DFT results

formula	space group	case	theory	result
Bi$_{14}$O$_{16}$(SeO$_4$)$_5$	C2	-	r²SCAN	largest Pockels coefficient 1.81 pm/V; largest n3r 18.7 pm/V; largest n3r over the permittivity along the field 0.65 pm/V
C$_{12}$H$_9$BrCl$_3$NO	P-1	-	HSE	theoretical least direct gap 4.39 eV; theoretical band gap with spin-orbit coupling 4.38 eV
LaZnSi	P4/nmm	on the lattice of LaZnAl	revTPSS	theoretical band gap 0.00 eV
Ba2Cu3O5	Immm	-	r²SCAN	volume 13.8 Å³ per atom
RbCdRhF6	Imma	-	r²SCAN	mean Bader charge (Rb) 0.95 e; mean Bader charge (Cd) 1.51 e; mean Bader charge (Rh) 1.68 e; mean Bader charge (F) -0.69 e
PbFCl-type samarium oxychloride	-	at 600 K	r²SCAN	lattice thermal conductivity (a) 3.9 W/(m K); lattice thermal conductivity (b) 3.9 W/(m K); lattice thermal conductivity (c) 0.98 W/(m K)
rutile tantalum dioxide	-	-	RPA@r2SCAN	formation energy -2.71 eV per atom
ScInAlN$_3$	P3m1	-2.4% uniaxial strain along [0001]	HSE	theoretical smallest direct gap 2.063 eV
ordered Ta$_{0.5}$Nb$_{0.5}$Mo$_3$	P4/mmm	-	HISS	lowest optical phonon at the zone centre (negative if imaginary) 135.2 cm⁻¹
Ag$_2$HgSiS$_4$	Pmn2$_1$	electrons	HSE06 with spin–orbit coupling	highest power factor over relaxation time (300 K) 1.9 ×10¹⁰ W/(m K² s); highest power factor over relaxation time (600 K) 5.1 ×10¹⁰ W/(m K² s); highest power factor over relaxation time (900 K) 9.2 ×10¹⁰ W/(m K² s)
ErCu3Se3	No. 148	spin-paired calculation	r²SCAN	bulk modulus 69 GPa
Ba3Sr3As4P2	P-62m	at 300 K	r2SCAN+rVV10	lattice thermal conductivity (a) 2.6 W/(m K); lattice thermal conductivity (b) 2.6 W/(m K); lattice thermal conductivity (c) 2.9 W/(m K)